Calculations on GeGaAsTe (space group P3m1) with r²SCAN+rVV10 (remark: doubtful: it includes the strain energy of another functional's geometry) yield a formation energy of -0.18 eV/atom. With r2SCAN, we obtain for the 99Ru Mössbauer spectrum of Zr4VRu5 (space group P4/mmm) a mean isomer shift against Ru metal of -0.04 mm/s. With HSE06, we obtain for Cs2Na2BaF7 (space group C2/m) a calculated band gap of 1.00 eV. Calculations on NaNdP4O12 (space group P2_1/c) with r2SCAN yield an electrons per atom (filled shells, Nd 5d) of 1.1, a band centre from the valence band top (filled shells, Nd 5d) of -3.34 eV, an electrons per atom (filled shells, P 3p) of 1.1, a band centre from the valence band top (filled shells, P 3p) of -5.46 eV, an electrons per atom (filled shells, O 2p) of 5.0 and a band centre from the valence band top (filled shells, O 2p) of -2.59 eV.